Computed values

crystal  space group  theory  K0 [GPa]
LaPd2Ag3  No. 191  DFT (PBEsol)  115